First-principles data

We ran r2SCAN+rVV10 with HSE06 band edges on a hydrogen interstitial (H_i) in RbSbS2 in P-1 (in the growth that favours it most) and found that its defect formation energy at mid-gap is 1.25 eV.